Task: estimate the DFT-r2SCAN result for a (010)-oriented surface of BeGeAsP (Cc) (outermost layer GeAs, subsurface BeP, from the bulk band edges).
Answer: surface electron affinity (EA) 4.32 eV

Q: What does DFT-HSE06 give for a (010)-oriented surface of C$_{7}$H$_{5}$LaO$_{7}$S (P$\bar{1}$) (outermost layer O, subsurface 2 H, from the bulk band edges)?
A: The surface electron affinity (EA) is 2.93 eV.

Task: estimate the DFT-r2SCAN result for a (11$\bar{2}$0)-oriented surface of Pb$_{3}$Sn$_{2}$S$_{2}$Se$_{3}$ (R3m) (4.2 Å film).
Answer: surface electron affinity (EA) 3.20 eV

Q: What does DFT-HSE06 give for a (11$\bar{2}$0)-oriented surface of Mg$_{3}$In$_{2}$Se$_{6}$ (magnesium indium selenide) (R3) (outermost layer In$_{2}$Se$_{3}$, subsurface Mg$_{2}$Se$_{2}$, from the bulk band edges)?
A: The surface electron affinity (EA) is 4.44 eV.